[r2SCAN+U] triclinic BaFeSe2O8 (#2), 300 K: κ_L ∥ a (within one 100 nm grain) = 1.9 W m-1 K-1, grain-interior phonon thermal conductivity parallel to b at 100 nm grain size = 1.9 W m-1 K-1, phonon thermal conductivity in the c direction inside one 100 nm grain = 1.4 W m-1 K-1
[r2SCAN+rVV10] monoclinic barium phosphide BaP3 (#12), 300 K: κ_L ∥ a (within one 100 nm grain) = 1.7 W m-1 K-1, grain-interior phonon thermal conductivity parallel to b at 100 nm grain size = 1.6 W m-1 K-1, phonon thermal conductivity in the c direction inside one 100 nm grain = 2.2 W m-1 K-1
[DFT-r2SCAN] orthorhombic Sr2PN3 (#64), 600 K: κ_L ∥ a (within one 100 nm grain) = 3.3 W m-1 K-1, grain-interior phonon thermal conductivity parallel to b at 100 nm grain size = 1.9 W m-1 K-1, phonon thermal conductivity in the c direction inside one 100 nm grain = 2.3 W m-1 K-1
[DFT-r2SCAN] 4H-ZnSe (#186), 300 K: κ_L ∥ a (within one 100 nm grain) = 7.3 W m-1 K-1, grain-interior phonon thermal conductivity parallel to b at 100 nm grain size = 7.3 W m-1 K-1, phonon thermal conductivity in the c direction inside one 100 nm grain = 6.3 W m-1 K-1
[DFT-r2SCAN] orthorhombic strontium manganese zirconium sulfide Sr2MnZrS5 (#36), 300 K: κ_L ∥ a (within one 100 nm grain) = 2.1 W m-1 K-1, grain-interior phonon thermal conductivity parallel to b at 100 nm grain size = 0.76 W m-1 K-1, phonon thermal conductivity in the c direction inside one 100 nm grain = 0.65 W m-1 K-1
[DFT-r2SCAN] trigonal BaSiTeO6 (#149), 600 K: κ_L ∥ a (within one 100 nm grain) = 4.2 W m-1 K-1, grain-interior phonon thermal conductivity parallel to b at 100 nm grain size = 4.2 W m-1 K-1, phonon thermal conductivity in the c direction inside one 100 nm grain = 1.9 W m-1 K-1
[DFT-r2SCAN] hexagonal CuTb3SiS7 (#173), 300 K: κ_L ∥ a (within one 100 nm grain) = 1.3 W m-1 K-1, grain-interior phonon thermal conductivity parallel to b at 100 nm grain size = 1.3 W m-1 K-1, phonon thermal conductivity in the c direction inside one 100 nm grain = 1.9 W m-1 K-1
[DFT-r2SCAN] tetragonal Pr4K5Si4O16F (#82), 300 K: κ_L ∥ a (within one 100 nm grain) = 1.6 W m-1 K-1, grain-interior phonon thermal conductivity parallel to b at 100 nm grain size = 1.6 W m-1 K-1, phonon thermal conductivity in the c direction inside one 100 nm grain = 2.0 W m-1 K-1
[DFT-r2SCAN] Sr3Al3Ge2SbO14 (P321), at 300 K: κ_L ∥ a (within one 100 nm grain) = 1.8 W m-1 K-1, grain-interior phonon thermal conductivity parallel to b at 100 nm grain size = 1.8 W m-1 K-1, phonon thermal conductivity in the c direction inside one 100 nm grain = 2.4 W m-1 K-1
[DFT-r2SCAN] orthorhombic Mn2LaSiN (#63), 300 K: κ_L ∥ a (within one 100 nm grain) = 6.6 W m-1 K-1, grain-interior phonon thermal conductivity parallel to b at 100 nm grain size = 4.6 W m-1 K-1, phonon thermal conductivity in the c direction inside one 100 nm grain = 6.4 W m-1 K-1
[DFT-r2SCAN] monoclinic lanthanum gold oxide LaAuO3 (#11), 600 K: κ_L ∥ a (within one 100 nm grain) = 2.5 W m-1 K-1, grain-interior phonon thermal conductivity parallel to b at 100 nm grain size = 4.9 W m-1 K-1, phonon thermal conductivity in the c direction inside one 100 nm grain = 3.5 W m-1 K-1
[DFT-r2SCAN] trigonal indium gallium fluoride InGa2F9 (#150), 300 K: κ_L ∥ a (within one 100 nm grain) = 2.5 W m-1 K-1, grain-interior phonon thermal conductivity parallel to b at 100 nm grain size = 2.5 W m-1 K-1, phonon thermal conductivity in the c direction inside one 100 nm grain = 4.3 W m-1 K-1